{"compound": "monoclinic MgAg2SnTe4 (magnesium silver tin telluride)", "space_group": "No. 5", "method": "DFT (r2SCAN)", "volume of the conventional unit cell [Å³]": 537.3, "number of atoms in the cell": 16, "volume per atom [Å³]": 33.58}
{"compound": "beta-HgS", "space_group": "No. 216", "method": "DFT (PBEsol)", "volume of the conventional unit cell [Å³]": 204.2, "number of atoms in the cell": 8}
{"compound": "rhombohedral MgGeTe2", "space_group": "No. 166", "method": "DFT (r2SCAN)", "volume of the conventional unit cell (hexagonal axes, Z = 3) [Å³]": 321.4}
{"compound": "orthorhombic GeBi2Se2Te2", "space_group": "No. 44", "method": "optB88-vdW", "volume of the conventional unit cell [Å³]": 463.6, "number of formula units Z": 2}
{"compound": "tetragonal Ga6P2As3Sb", "space_group": "No. 115", "method": "DFT (PBEsol)", "volume of the conventional unit cell [Å³]": 272.0, "number of atoms in the cell": 12, "volume per atom [Å³]": 22.67}
{"compound": "hexagonal Mo2Ga2C (molybdenum gallium carbide)", "space_group": "No. 194", "method": "DFT (r2SCAN)", "volume of the conventional unit cell (10 atoms) [Å³]": 144.5, "volume per atom [Å³]": 14.45}
{"compound": "rhombohedral As4Se3", "space_group": "No. 166", "method": "rev-vdW-DF2", "volume of the conventional unit cell (hexagonal axes, 21 atoms) [Å³]": 477.1}
{"compound": "hexagonal AuPd intermetallic", "space_group": "No. 194", "method": "DFT (PBEsol)", "volume of the conventional unit cell (4 atoms) [Å³]": 74.33}
{"compound": "Pd2Si", "space_group": "P-62m", "method": "PET-OMat-S (machine-learned potential)", "volume of the conventional unit cell [Å³]": 129.7, "number of formula units Z": 3}
{"compound": "rhombohedral AgGaSSe", "space_group": "No. 160", "method": "rVV10", "volume of the conventional unit cell (hexagonal axes, 24 atoms) [Å³]": 595.9, "volume per atom [Å³]": 24.83}
{"compound": "cubic Na6SbAsO8", "space_group": "No. 195", "method": "DFT (r2SCAN)", "volume of the conventional unit cell (Z = 1) [Å³]": 229.5, "volume per atom [Å³]": 14.34}
{"compound": "Ti2CoNiGe2", "space_group": "Pmc21", "method": "DFT (r2SCAN)", "volume of the conventional unit cell (Z = 2) [Å³]": 163.6, "volume per atom [Å³]": 13.63}
{"compound": "RbNaPu2Cl8", "space_group": "P2/m", "method": "r²SCAN+rVV10", "volume of the conventional unit cell [Å³]": 367.9, "number of atoms in the cell": 12, "volume per atom [Å³]": 30.66}
{"compound": "BaSrMnWO6", "space_group": "F-43m", "method": "DFT (PBEsol)", "volume of the conventional unit cell (Z = 4) [Å³]": 520.4}
{"compound": "cubic ScAg2In intermetallic", "space_group": "No. 225", "method": "DFT (r2SCAN)", "volume of the conventional unit cell (Z = 4) [Å³]": 306.1}
{"compound": "ThCr2Si2-type SrPd2Sb2", "space_group": "I4/mmm", "method": "r²SCAN+rVV10", "volume of the conventional unit cell (10 atoms) [Å³]": 234.2}
{"compound": "hexagonal La2O2S", "space_group": "No. 164", "method": "MACE-MPA-0 (machine-learned potential)", "volume of the conventional unit cell [Å³]": 99.53, "number of atoms in the cell": 5, "volume per atom [Å³]": 19.91}
{"compound": "trigonal Fr2TcF6 (francium technetium fluoride)", "space_group": "No. 164", "method": "DFT (r2SCAN)", "volume of the conventional unit cell [Å³]": 180.1, "number of formula units Z": 1, "volume per atom [Å³]": 20.01}
{"compound": "tetragonal In2GaAsSb2", "space_group": "No. 115", "method": "AM05", "volume of the conventional unit cell (Z = 2) [Å³]": 368.0}
{"compound": "rhombohedral YGa3O6 (yttrium gallium oxide)", "space_group": "No. 146", "method": "DFT (PBEsol)", "volume of the conventional unit cell (hexagonal axes) [Å³]": 320.4, "number of formula units Z": 3}
{"compound": "orthorhombic GeAs2STe3", "space_group": "No. 44", "method": "DFT-LDA", "volume of the conventional unit cell [Å³]": 360.4, "number of atoms in the cell": 14, "volume per atom [Å³]": 25.74}
{"compound": "MgSiO3 ilmenite", "method": "revPBE+D3(BJ)", "remark": "doubtful: the cell isn't fully relaxed", "volume of the conventional unit cell (hexagonal axes, 30 atoms) [Å³]": 265.6}
{"compound": "YScSb", "space_group": "P4/nmm", "method": "DFT (PBE)", "volume of the conventional unit cell [Å³]": 154.6, "number of formula units Z": 2}
{"compound": "tetragonal Fe4Co3Pd intermetallic", "space_group": "No. 139", "method": "DFT (r2SCAN)", "remark": "doubtful: it relaxed to a cell whose proportions differ from the given one's by over 8%", "volume of the conventional unit cell [Å³]": 193.7, "number of formula units Z": 2}